Simulation summary

| crystal | space group | method | result |
|---|---|---|---|
| rhombohedral Fe3Rh4Zn | R-3m, no. 166 | DFT-r2SCAN | interband part of Im ε(ω) at a photon energy of 0.5 eV 9.2; interband part of Im ε(ω) at a photon energy of 0.75 eV 9.4; interband part of Im ε(ω) at a photon energy of 1 eV 25; interband part of Im ε(ω) at a photon energy of 1.25 eV 36; interband part of Im ε(ω) at a photon energy of 1.5 eV 39; interband part of Im ε(ω) at a photon energy of 2 eV 29 |
| hexagonal Y2CTe | P6_3/mmc, no. 194 | DFT-r2SCAN | interband part of Im ε(ω) at a photon energy of 0.5 eV 0.42; interband part of Im ε(ω) at a photon energy of 0.75 eV 2.5; interband part of Im ε(ω) at a photon energy of 1 eV 6.2; interband part of Im ε(ω) at a photon energy of 1.25 eV 6.2; interband part of Im ε(ω) at a photon energy of 1.5 eV 6.9; interband part of Im ε(ω) at a photon energy of 2 eV 8.5 |
| Ni5InSb | P4/mmm | DFT-r2SCAN | interband part of Im ε(ω) at a photon energy of 0.5 eV 51; interband part of Im ε(ω) at a photon energy of 0.75 eV 114; interband part of Im ε(ω) at a photon energy of 1 eV 76; interband part of Im ε(ω) at a photon energy of 1.25 eV 49; interband part of Im ε(ω) at a photon energy of 1.5 eV 29; interband part of Im ε(ω) at a photon energy of 2 eV 16 |
| Mg2Ag3 | C2/m | DFT-r2SCAN | interband part of Im ε(ω) at a photon energy of 3 eV 7.0; interband part of Im ε(ω) at a photon energy of 5 eV 2.7 |